Simulation summary

[HSE] Mo1 O6 Sr3 (space group R-3), (11-20) surface plane, SrO (out of SrO2) termination above SrO2, 2 O, 2 Mo, 2 O, SrO2, SrO2 and 2 Sr, from the bulk band edges: surface electron affinity = 1.83 eV